Calculated properties

Q: What does HSE06 give for Pt5TlAs [No. 123]?
A: The theoretical band-gap energy (incl. SOC) is 0.00 eV.

Q: What does PBEsol give for Sc4GeSe2P [No. 10]?
A: The Debye temperature (elastic) is 429.9 K.

Task: estimate the r²SCAN + SOC result for valence-band holes in CaAl2Te4 [No. 125].
Answer: peak τ-scaled power factor σS²/τ at 300 K 11 ×10¹⁰ W/(m K² s), peak τ-scaled power factor σS²/τ at 600 K 22 ×10¹⁰ W/(m K² s) and peak τ-scaled power factor σS²/τ at 900 K 34 ×10¹⁰ W/(m K² s)

Task: estimate the HSE06 + SOC result for holes in MgGeN2 [I-42d].
Answer: S (900 K, doping 1e+18 cm⁻³) 817 μV/K, S (900 K, doping 1e+19 cm⁻³) 619 μV/K, S (900 K, doping 1e+20 cm⁻³) 422 μV/K and S (900 K, doping 1e+21 cm⁻³) 236 μV/K

Q: What does r²SCAN+U give for ZnV3O(PO4)3 [P21/m]?
A: The hull distance is 70 meV atom⁻¹ and the density ρ is 3.70 g/cm^3.

Task: estimate the HSE06+D3 result for Bi4Se3 [No. 166].
Answer: E_form -0.29 eV/atom

Q: What does r²SCAN+rVV10 give for CsRbMgCd2Te4(001) [No. 55]?
A: The surface energy per unit area is 0.27 J m-2.

Task: estimate the r²SCAN+U result for Ca3V2Si3O12 [P-1].
Answer: effective mass of electrons 15.00 m₀

Q: What does r2SCAN give for Ca2CuAu2 [No. 71]?
A: The energy width ΔE of the hyperbolic window is 0.00 eV and the average interband ε₂ between 800 and 2500 nm is 33.

Task: estimate the r2SCAN result for Hf3Cu [No. 123] (remark: without LO-TO splitting).
Answer: highest-frequency Γ mode without LO–TO splitting 155 cm⁻¹

Task: estimate the HSE06 result for TlPaCl6 [C2/m].
Answer: theoretical min. direct gap 3.95 eV, theoretical band-gap energy (incl. SOC) 3.69 eV and theoretical Eg^dir (with SOC) 3.69 eV

Q: What does r2SCAN give for RbK3Cd2Sn2 [No. 6]?
A: The number of electrons in occupied 5s states per Sn atom is 1.7, the occupied Sn 5s band center relative to the valence band maximum is -6.42 eV, the number of electrons in occupied 5p states per Sn atom is 3.9 and the occupied Sn 5p band center relative to the valence band maximum is -1.11 eV.

Task: estimate the LDA result for CrAl4 [I4/m] (spins ferromagnetic).
Answer: magnetic moment 0.05 μ_B/atom

Task: estimate the r²SCAN+rVV10 result for amorphous Zn54Ga23In23 oxide (remark: a learned potential made the glass).
Answer: harmonic heat capacity at 500 K 0.519 kJ/(kg K) and harmonic heat capacity at 600 K 0.533 kJ/(kg K)

Q: What does r2SCAN give for CsTlSiF6 [No. 149]?
A: The ⟨V_Bader⟩(Cs) is 39.3 Å³, the ⟨V_Bader⟩(Tl) is 32.5 Å³, the ⟨V_Bader⟩(Si) is 2.3 Å³ and the ⟨V_Bader⟩(F) is 16.2 Å³.

Q: What does r2SCAN give for ScHf2O6 [P-62m]?
A: The magnetic moment is 0.11 μ_B/atom.

Q: What does r2SCAN give for Y4CrGa12 [No. 229]?
A: The number of electrons in occupied 4d states per Y atom is 2.3, the centre of gravity of the occupied Y 4d states with respect to the Fermi energy is -2.61 eV, the number of electrons in occupied 3d states per Cr atom is 5.0, the centre of gravity of the occupied Cr 3d states with respect to the Fermi energy is -1.99 eV, the number of electrons in occupied 4s states per Ga atom is 1.1 and the centre of gravity of the occupied Ga 4s states with respect to the Fermi energy is -6.28 eV.

Task: estimate the PBEsol result for MnNiCu [No. 107] (remark: without LO-TO splitting).
Answer: highest-frequency Γ mode without LO–TO splitting 259 cm⁻¹

Q: What does r²SCAN with HSE06 band edges give for a Sn-site vacancy in Cu2ZnSnSe3S [No. 1] (in the growth that favours it most) (remark: further charges may be stable)?
A: The formation energy in the -4 charge state with the Fermi level at the valence band maximum is 6.78 eV.

Task: estimate the r²SCAN+U result for MnIn2TiO6 [R3] (at 300 K).
Answer: lattice thermal conductivity along the a axis within a single 100 nm grain 4.4 W m⁻¹ K⁻¹, lattice thermal conductivity along the b axis within a single 100 nm grain 4.4 W m⁻¹ K⁻¹ and lattice thermal conductivity along the c axis within a single 100 nm grain 4.1 W m⁻¹ K⁻¹

Q: What does r²SCAN+rVV10 give for I4/mmm Ba3In2O6(001) on Fddd SrN6(001)?
A: The work per unit area to separate the interface into two free surfaces is 0.39 J m-2, the shortest film–substrate distance is 2.54 Å and the interface dipole barrier is -1.33 eV.

Task: estimate the r²SCAN+rVV10 result for GeSbS [No. 52] (at 600 K).
Answer: lattice thermal conductivity along the a axis within a single 100 nm grain 1.1 W m⁻¹ K⁻¹, lattice thermal conductivity along the b axis within a single 100 nm grain 1.1 W m⁻¹ K⁻¹ and lattice thermal conductivity along the c axis within a single 100 nm grain 0.22 W m⁻¹ K⁻¹

Task: estimate the LDA result for TiV2Si6(001) [No. 21] (12.8 Å film) (remark: doubtful: it includes the strain energy of another functional's geometry).
Answer: surface energy per unit area 2.53 J m-2

Task: estimate the r2SCAN result for YRhZn11 [No. 12].
Answer: shear modulus G 49.3 GPa, Young's modulus (Y) 128 GPa, ν 0.29, density ρ 7.68 g/cm^3, bulk modulus of elasticity 103 GPa and universal anisotropy index A^U 0.42

Task: estimate the r2SCAN result for LaNi2AsN [Cmcm].
Answer: L* (CIELAB colour) 70, CIELAB a* (+ red, − green) 5, color parameter b* 3 and chroma C* 6

Task: estimate the HSE06 + SOC result for electrons in Cu2MgTiSe4 [I-42m].
Answer: S (900 K, doping 1e+18 cm⁻³) -734 μV/K, S (900 K, doping 1e+19 cm⁻³) -536 μV/K, S (900 K, doping 1e+20 cm⁻³) -342 μV/K and S (900 K, doping 1e+21 cm⁻³) -168 μV/K

Task: estimate the HSE06 result for AsClF2 [Ama2].
Answer: theoretical min. direct gap 5.59 eV and theoretical band-gap energy (incl. SOC) 5.58 eV

Q: What does r²SCAN+rVV10 with HSE06 band edges give for P63/mmc InSe (0001) on F-43m InP (111)B?
A: The Ev(film) - Ev(substrate) is -0.912 eV and the Ec(film) - Ec(substrate) is -1.17 eV.

Q: What does r2SCAN give for orthorhombic MgB12C2(010) (terminated by half a plane of Mg, with BC beneath)?
A: The mean in-plane tensile surface stress is -1.6 N/m.

Q: What does MACE-MPA-0 (machine-learned potential) give for Ta7WN8 [P-3m1]?
A: The bulk modulus K is 412 GPa.

Q: What does r²SCAN+U give for Co2GeF8 [No. 2]?
A: The max. atomic-sphere spin moment ms is 2.63 μB.

Q: What does r2SCAN give for Mg3RhIn [Cmcm]?
A: The number of electrons in occupied 4d states per Rh atom is 8.8, the centre of gravity of the occupied Rh 4d states with respect to the Fermi energy is -2.33 eV, the number of electrons in occupied 5s states per In atom is 1.5, the centre of gravity of the occupied In 5s states with respect to the Fermi energy is -5.94 eV, the number of electrons in occupied 5p states per In atom is 3.1 and the centre of gravity of the occupied In 5p states with respect to the Fermi energy is -2.70 eV.